Simulation summary

CoCuAl (P4/nmm) | optB86b-vdW+SOC (remark: another spin order may be lower) | net magnetic moment: 1.26 μB/formula unit
Ag1 Bi1 Te2 (No. 160) | r2SCAN+rVV10 | net magnetic moment: 0.00 μB/formula unit
Co1 Fe2 Ni2 Pd2 (No. 6) | DFT-LDA (remark: another spin order may be lower) | net magnetic moment: 9.09 μB/formula unit
CoPt2NiAl4 (I4mm) | WC (remark: another spin order may be lower) | net magnetic moment: 0.53 μB/formula unit
SmS2 (P21/c) | r2SCAN+rVV10 (remark: 4f moments left out) | net magnetic moment: 0.00 μB/formula unit
Br1 Gd3 O4 (No. 63) | r²SCAN | net magnetic moment: 0.00 μB/formula unit
Ba1 Na2 O11 P2 Tc2 (No. 155) | HSE | net magnetic moment: 0.00 μB/formula unit
Be3 N2 (No. 167) | GGA-PBE | net magnetic moment: 0.00 μB/formula unit
Be1 Mg1 Te2 (No. 122) | HSE | net magnetic moment: 0.00 μB/formula unit
Li1 O8 W2 Yb1 (No. 13) | HSE06+D3 (remark: in its own antiferromagnetic order) | net magnetic moment: 0.00 μB/formula unit
Au6 Hf1 Mn1 (No. 12) | r2SCAN+rVV10 | net magnetic moment: 4.53 μB/formula unit
AsSeBr (P3m1) | r2SCAN+rVV10 | net magnetic moment: 0.00 μB/formula unit
N24 Sn1 Ta8 Zn15 (No. 1) | HSEsol | net magnetic moment: 0.00 μB/formula unit
Ge1 In2 Te1 (No. 115) | r2SCAN+rVV10 | net magnetic moment: 0.00 μB/formula unit
Mn2 Sb2 Sr1 (No. 164) | r2SCAN+SOC (remark: not the ground state) | net magnetic moment: 8.75 μB/formula unit
ZrMo6S8 (P-1) | r²SCAN | net magnetic moment: 0.00 μB/formula unit
Fe1 O6 Sc2 Y1 (No. 73) | r2SCAN+U | net magnetic moment: 0.00 μB/formula unit
Mg1 Nb1 O6 W1 (No. 18) | r2SCAN+U (remark: the magnetic order is undecided) | net magnetic moment: 1.00 μB/formula unit
RbCa2InI6 (Pmn21) | r2SCAN+rVV10 | net magnetic moment: 0.00 μB/formula unit
Fe3 O24 P6 Ti1 (No. 146) | r2SCAN+U | net magnetic moment: 20.00 μB/formula unit
As2 Ga1 Nb5 (No. 140) | r²SCAN | net magnetic moment: 0.00 μB/formula unit
Co1 Ge2 Mg1 (No. 63) | r²SCAN | net magnetic moment: 0.00 μB/formula unit
Au1 Co1 P2 Sr2 (No. 187) | HISS (remark: doubtful; another spin order may be lower) | net magnetic moment: 2.00 μB/formula unit
I6 Tc1 V1 (No. 11) | r2SCAN+rVV10 | net magnetic moment: 0.00 μB/formula unit
Mn2 Ni5 Pt1 (No. 47) | SCAN (remark: another spin order may be lower) | net magnetic moment: 10.84 μB/formula unit
Au3 Cu1 (No. 139) | r²SCAN | net magnetic moment: 0.00 μB/formula unit
NiCrS2 (R3m) | r²SCAN | net magnetic moment: 2.1 μB/formula unit
Mn2Ge (P63/mmc) | r2SCAN+SOC (remark: other calculations of this phase find no net moment) | net magnetic moment: 6.45 μB/formula unit
CuVPCl (Fmm2) | DFT-LDA (remark: not the ground state) | net magnetic moment: 0.00 μB/formula unit
YbCo2Al9 (P6/mmm) | r²SCAN | net magnetic moment: 0.00 μB/formula unit
Br9 Cu2 H4 Li2 Mg2 P1 (No. 1) | r²SCAN | net magnetic moment: 0.00 μB/formula unit
F6 Ga1 Mo1 (No. 225) | r²SCAN (remark: another spin order may be lower) | net magnetic moment: 3.00 μB/formula unit